According to spin-polarised G0W0 from r²SCAN (with r²SCAN+U's spin-orbit coupling added), As2CoO6 (P-31m) (start: r²SCAN) has a band gap by G0W0 from r2SCAN with spin-orbit coupling of 3.87 eV, a splitting of the conduction edge between the spins by G0W0 from r2SCAN with spin-orbit coupling of 0.00 eV and a margin from the conduction edge up to the lowest empty d level by G0W0 from r2SCAN with spin-orbit coupling of 0.00 eV.